Calculated properties

With r2SCAN+U, we obtain for rhombohedral NiCr2GeO6 (R3) (T = 600 K) a lattice thermal conductivity (a) of 10 W/(m K), a lattice thermal conductivity (b) of 10 W/(m K) and a lattice thermal conductivity (c) of 10 W/(m K).

Calculations on CrSbO4 (Cmmm) (at 600 K) with r2SCAN+U yield a lattice thermal conductivity of 22 W/(m K), an isotopically pure lattice thermal conductivity of 22 W/(m K), a lattice thermal conductivity in 100 nm grains of 14 W/(m K), a lattice thermal diffusivity of 6.3 mm²/s, an isochoric heat capacity of 3.47 MJ/(m³ K) and a heat capacity weighted anharmonic linewidth percent of frequency of 1.4.

With r2SCAN meta-GGA, we obtain for hexagonal LaSiO3F (P-62c) (T = 300 K) a lattice thermal conductivity of 2.0 W/(m K), an isotopically pure lattice thermal conductivity of 2.0 W/(m K), a lattice thermal conductivity in 100 nm grains of 1.7 W/(m K), a lattice thermal diffusivity of 0.88 mm²/s, an isochoric heat capacity of 2.29 MJ/(m³ K) and a heat capacity weighted anharmonic linewidth percent of frequency of 2.1.

Calculations on beta-ReCl4 (T = 300 K) with r2SCAN+rVV10 yield a lattice thermal conductivity of 1.0 W/(m K), an isotopically pure lattice thermal conductivity of 1.1 W/(m K), a lattice thermal conductivity in 100 nm grains of 0.83 W/(m K), a lattice thermal diffusivity of 0.65 mm²/s, an isochoric heat capacity of 1.59 MJ/(m³ K) and a heat capacity weighted anharmonic linewidth percent of frequency of 2.2.